Computed values

Q: What does DFT (PBEsol) give for paraelectric LiNbO3 [R-3c]?
A: The unit-cell volume (hexagonal axes, Z = 6) is 317.6 Å³ and the volume per atom is 10.59 Å³.

Task: estimate the DFT (r2SCAN) result for CaGeZn [No. 194].
Answer: unit-cell volume 129.5 Å³, number of atoms in the cell 6 and volume per atom 21.58 Å³

Q: What does DFT (PBEsol) give for Hf2O8SnTi [No. 35]?
A: The unit-cell volume is 284.9 Å³ and the number of atoms in the cell is 24.

Task: estimate the r2SCAN+rVV10 result for Be2N3P [No. 36].
Answer: unit-cell volume (Z = 4) 186.7 Å³

Task: estimate the PBE+U result for BiFe3O6 [No. 63].
Answer: unit-cell volume (40 atoms) 554.8 Å³

Task: estimate the r2SCAN+rVV10 result for AuInNi [No. 74].
Answer: unit-cell volume 216.2 Å³ and number of atoms in the cell 12

Task: estimate the DFT (PBEsol) result for Cu4HfZn4 [No. 139].
Answer: unit-cell volume (Z = 2) 244.0 Å³

Q: What does DFT (PBEsol) give for Ta4VCo5 [P4/mmm]?
A: The unit-cell volume is 132.0 Å³, the number of atoms in the cell is 10 and the volume per atom is 13.20 Å³.

Q: What does SG4 give for Al2LuO6Y [No. 164]?
A: The unit-cell volume is 114.7 Å³ and the number of atoms in the cell is 10.

Q: What does DFT (PBEsol) give for NiSi2V2 [No. 71]?
A: The unit-cell volume (Z = 2) is 123.8 Å³ and the volume per atom is 12.38 Å³.

Q: What does DFT (PBE) give for O4TiV [No. 119]?
A: The unit-cell volume (12 atoms) is 135.9 Å³.

Q: What does r2SCAN+rVV10 give for C19H14N2O2 [P-1]?
A: The unit-cell volume is 731.1 Å³, the number of atoms in the cell is 74 and the volume per atom is 9.880 Å³.

Q: What does DFT (r2SCAN) give for Fe2TcIn [Cmcm]?
A: The unit-cell volume (Z = 8) is 504.0 Å³ and the volume per atom is 15.75 Å³.

Q: What does DFT (PBEsol) give for CaMn2Sb2 [No. 164] (remark: not the ground state)?
A: The unit-cell volume is 114.7 Å³ and the number of formula units Z is 1.

Q: What does DFT (PBE) give for B4CrMo [No. 191]?
A: The unit-cell volume is 49.84 Å³, the number of atoms in the cell is 6 and the volume per atom is 8.307 Å³.

Task: estimate the DFT (r2SCAN) result for Mg2CdO3 [C2/c].
Answer: unit-cell volume (Z = 4) 256.3 Å³ and volume per atom 10.68 Å³

Q: What does r2SCAN+rVV10 give for As3Ge3K [No. 62]?
A: The unit-cell volume (Z = 4) is 705.6 Å³.

Task: estimate the r2SCAN+rVV10 result for antifluorite sodium sulfide.
Answer: unit-cell volume 272.6 Å³, number of formula units Z 4 and volume per atom 22.72 Å³

Q: What does DFT (PBE) give for B2 PdCu [Pm-3m]?
A: The unit-cell volume (Z = 1) is 27.35 Å³.

Q: What does DFT (r2SCAN) give for sulvanite-type Cu3NbTe4?
A: The unit-cell volume is 212.0 Å³ and the number of atoms in the cell is 8.

Task: estimate the HSE06+D3 result for Ga2STe [No. 186].
Answer: unit-cell volume 211.1 Å³ and number of formula units Z 2

Task: estimate the DFT (r2SCAN) result for CFe2Ga2Y2 [No. 12].
Answer: unit-cell volume (14 atoms) 235.8 Å³

Q: What does DFT (r2SCAN) give for Eu3(PO4)2 (europium(II) phosphate) [No. 166]?
A: The unit-cell volume (hexagonal axes) is 496.9 Å³ and the number of atoms in the cell is 39.

Task: estimate the DFT (PBEsol) result for NbSi2Ti [No. 65].
Answer: unit-cell volume 119.0 Å³ and number of atoms in the cell 8

Task: estimate the DFT (r2SCAN) result for cubic lead zirconate [No. 221].
Answer: unit-cell volume (Z = 1) 72.05 Å³

Task: estimate the hybrid DFT (HSE06) result for GeHInSr [No. 156].
Answer: unit-cell volume (4 atoms) 87.94 Å³

Task: estimate the r2SCAN+D4 result for HgO2Zn [No. 156].
Answer: unit-cell volume (4 atoms) 56.42 Å³

Q: What does DFT (r2SCAN) give for Bi2InPd7Sb2 [No. 12]?
A: The unit-cell volume (24 atoms) is 494.2 Å³.

Task: estimate the DFT (PBE) result for Mo2BC (molybdenum borocarbide) [No. 63].
Answer: unit-cell volume (16 atoms) 166.7 Å³

Q: What does PBE+D3 give for Hg4SSeTe2 [No. 25]?
A: The unit-cell volume is 250.0 Å³ and the number of formula units Z is 1.

Q: What does DFT (PBEsol) give for C2GePb5 [No. 160]?
A: The unit-cell volume (hexagonal axes) is 595.5 Å³ and the number of atoms in the cell is 24.

Task: estimate the DFT (r2SCAN) result for Ca3Ga2O12Sn3 [No. 122].
Answer: unit-cell volume 2053 Å³ and number of atoms in the cell 160